crystal  symmetry  method  result
C8H8Cl2CoN4S2  #15  r2SCAN+rVV10  electrons per atom (filled shells, H 1s) 0.6; band centre from the valence band top (filled shells, H 1s) -7.12 eV; electrons per atom (filled shells, S 3p) 4.3; band centre from the valence band top (filled shells, S 3p) -1.76 eV; electrons per atom (filled shells, Cl 3p) 5.6; band centre from the valence band top (filled shells, Cl 3p) -2.36 eV
Ac1 H5 Mg1  #63  r²SCAN  electrons per atom (filled shells, Ac 6d) 2.0; band centre from the valence band top (filled shells, Ac 6d) -2.60 eV; electrons per atom (filled shells, Ac 5f) 0.5; band centre from the valence band top (filled shells, Ac 5f) -1.56 eV; electrons per atom (filled shells, H 1s) 1.3; band centre from the valence band top (filled shells, H 1s) -2.35 eV
KAlVF6  Imma  r2SCAN+U  electrons per atom (filled shells, K 3p) 6.0; band centre from the valence band top (filled shells, K 3p) -14.84 eV; electrons per atom (filled shells, Al 3p) 0.5; band centre from the valence band top (filled shells, Al 3p) -8.32 eV; electrons per atom (filled shells, V 3d) 3.4; band centre from the valence band top (filled shells, V 3d) -0.74 eV
Ga1 Nb1 Ru2  #123  r²SCAN  electrons per atom (filled shells, Ru 4d) 7.3; band centre from the Fermi level (filled shells, Ru 4d) -3.12 eV; electrons per atom (filled shells, Nb 4d) 3.9; band centre from the Fermi level (filled shells, Nb 4d) -3.72 eV; electrons per atom (filled shells, Ga 4s) 1.0; band centre from the Fermi level (filled shells, Ga 4s) -7.96 eV
Au4 La2 Y3  #14  r²SCAN  electrons per atom (filled shells, La 5d) 2.2; band centre from the Fermi level (filled shells, La 5d) -1.88 eV; electrons per atom (filled shells, La 4f) 0.1; band centre from the Fermi level (filled shells, La 4f) -1.72 eV; electrons per atom (filled shells, Y 4d) 2.1; band centre from the Fermi level (filled shells, Y 4d) -2.16 eV
Ir1 La1 Zn2  #63  r²SCAN  electrons per atom (filled shells, Zn 3d) 10; band centre from the Fermi level (filled shells, Zn 3d) -7.19 eV
C9H4CoN2O4  #14  r2SCAN+rVV10  electrons per atom (filled shells, Co 3d) 7.2; band centre from the valence band top (filled shells, Co 3d) -1.94 eV; electrons per atom (filled shells, C 2p) 2.3; band centre from the valence band top (filled shells, C 2p) -5.70 eV; electrons per atom (filled shells, O 2p) 4.7; band centre from the valence band top (filled shells, O 2p) -4.47 eV
AlF3  P4/mbm  r²SCAN  electrons per atom (filled shells, Al 3p) 0.5; band centre from the valence band top (filled shells, Al 3p) -3.69 eV; electrons per atom (filled shells, F 2p) 5.7; band centre from the valence band top (filled shells, F 2p) -2.09 eV